Formula	Symmetry	Case	Method	Remark	Result	experiment
HgCdS2	Pna21	Cd vacancy, in the growth that favours it most	r2SCAN+rVV10 with HSE06 band edges	-	energy of formation for net charge +4 with the electron chemical potential at the VBM 0.49 eV; energy of formation for net charge +3 with the electron chemical potential at the VBM 0.65 eV; energy of formation for net charge +2 with the electron chemical potential at the VBM 0.59 eV; energy of formation for net charge +1 with the electron chemical potential at the VBM 1.30 eV; energy of formation for net charge 0 with the electron chemical potential at the VBM 1.67 eV; energy of formation for net charge -1 with the electron chemical potential at the VBM 2.69 eV	-
antiperovskite Sr3SnO	Pm-3m	-	AM05	-	V/N 26.8 A^3/atom	-
lead telluride (PbTe)	Cm, no. 8	-	r2SCAN+rVV10	-	convex hull distance ΔE_hull 85 meV atom⁻¹; cohesive energy 3.21 eV/atom; crystallographic density Dx 7.90 g cm⁻³; SOC-corrected formation energy -0.335 eV/atom	PbTe (Fm-3m): cohesive energy = 465 kJ/mol (heats of formation), density = 8.16 g/cm³ (300 K); PbTe (altaite, Fm-3m): formation enthalpy = -70.8 kJ/mol (298.15 K)
CdSbSe2Cl	C2/m, no. 12	-	r2SCAN+rVV10	-	conduction-band density-of-states effective mass 0.37 m_0; conduction-band effective DOS at 300 K 5.7e+18 cm^-3; energy distance from the lowest conduction band to the next 0.57 eV; hole effective mass 0.85 m_0; density of states effective mass of holes 2.1 m_0; effective DOS Nv (T = 300 K) 7.5e+19 cm^-3	-
MgZn2Ti3O8	C2/m, no. 12	-	r2SCAN+U	-	elastic constant C46 12.1 GPa	-
InB2N2P	I-4m2, no. 119	-	vdW-DF2	-	lowest optical-branch frequency at the BZ center (negative for an imaginary mode) -226.1 cm⁻¹	-
MgLi2SnTe4	I-4	at 2 GPa	HSE06	-	ΔV/V -6.682 %	-
Ta5Mn4Ni	P4/mmm, no. 123	pressure: 16 GPa	LDA	-	DOS within ~0.2 eV of EF 0.559 states/eV per atom	-
Chevrel-phase NdMo6Se8	-	-	r2SCAN	metallic, and in good metals electrons carry most of the heat	B/G ratio 1.97; speed of longitudinal sound waves 4.26 km/s; shear wave velocity 2.34 km/s; Debye sound velocity vD 2.61 km/s; Debye temperature 282 K; minimum lattice thermal conductivity κ_min 0.65 W/(m K)	-
YIrAl4	Cmcm, no. 63	-	r2SCAN	-	hyperbolic window width 0.00 eV; average interband dielectric loss factor ε″ over the 800–2500 nm band 38	-
Ba5RhBi2	Pbam, no. 55	-	r2SCAN+rVV10	metallic, and in good metals electrons carry most of the heat	B/G ratio 1.82; speed of longitudinal sound waves 2.80 km/s; shear wave velocity 1.57 km/s; Debye sound velocity vD 1.75 km/s; Debye temperature 153 K; minimum lattice thermal conductivity κ_min 0.28 W/(m K)	-
Zn2TeS	Cm, no. 8	-	r2SCAN	signs depend on the cell's orientation	piezoelectric coefficient d31 0.0 pC/N; piezoelectric coefficient d32 0.6 pC/N; piezoelectric coefficient d33 0.0 pC/N; piezoelectric coefficient d35 0.6 pC/N	-
B5AlN4P2	R3, no. 146	-1% biaxial strain parallel to (0001)	r2SCAN	-	V/N 8.8 A^3/atom	-
Ag2HgSnTe2S2	C2, no. 5	-	r2SCAN+rVV10 shifted to the HSE06 gap	-	long-wavelength index of refraction 3.16; clamped-ion dielectric permittivity ε(∞) 9.98; real refractive index (589 nm) 3.26; long-wavelength birefringence 0.179; Δn(589 nm) 0.792; photon energy hν at the 1 per micron onset of direct absorption 0.67 eV	-
Sr2CaPd6Pt3	R-3m, no. 166	-	r2SCAN	-	lightness (L*) 80; a* value 0.00; CIE 1976 b* coordinate 4; chroma (C*ab) 4	-
Li3ScNi2	P3, no. 143	-	r2SCAN	-	crystallographic density Dx 3.27 g cm⁻³; energy above the convex hull of competing phases 81 meV atom⁻¹; cohesive energy 3.17 eV/atom; N(EF) 0.57 per eV per atom	-
CS2	P42/mnm	-	r2SCAN+D3(BJ)	-	V/N 26.9 A^3/atom	-
Mn3FePt4	P4/mmm, no. 123	with the lattice vectors of Mn3FeCo4	r2SCAN	-	total magnetic moment per atom 2.08 μB/atom	-
strontium peroxide (SrO2)	C2/c, no. 15	electrons	HSE06 with spin–orbit coupling	-	maximum power factor divided by relaxation time at 300 K 34 ×10¹⁰ W/(m K² s); maximum power factor divided by relaxation time at 600 K 77 ×10¹⁰ W/(m K² s); maximum power factor divided by relaxation time at 900 K 110 ×10¹⁰ W/(m K² s)	-
Rb2PuBr4F2	C2/m, no. 12	-	r2SCAN+rVV10 shifted to the HSE06 gap	-	theoretical blueshift of the absorption onset from the bandgap 0.37 eV; photon energy hν at the 10 per micron onset of direct absorption 4.65 eV; direct absorption coefficient at 589 nm 0.00 per μm; maximum theoretical PV efficiency for a 0.5-micrometer-thick absorber (direct absorption only) 9.1 %	-
SrCuAlS3	P21/m, no. 11	-	r2SCAN	-	nearest-neighbour bond length d(Cu–S) 2.30 angstrom; nearest-neighbour bond length d(Al–S) 2.38 angstrom; nearest-neighbour bond length d(Sr–S) 3.00 angstrom	-
Mg2WMoO6	P1	-	HSE06	-	theoretical direct gap Eg^dir 1.55 eV	-
Nb2Ni3S8	Pbam, no. 55	-	r2SCAN	-	hydrostatic pressure coefficient of the energy gap -19.7 meV/GPa; theoretical bandgap volume deformation potential αV 0.61 eV; theoretical direct band gap deformation potential ∂Eg,dir/∂ln V 1.59 eV; bulk modulus 31.0 GPa	-
Ba4Mg4PbGe3	I4mm	-	r2SCAN	-	crystallographic density Dx 4.915 g cm⁻³; average nearest-neighbor distance ⟨dNN⟩ 3.083 angstrom; unit cell dimension a 6.731 angstrom; c-axis length 15.98 angstrom; average distance from Pb to its 4 nearest neighbors 3.002 angstrom; average distance from Ge to its 4 nearest neighbors 2.862 angstrom	-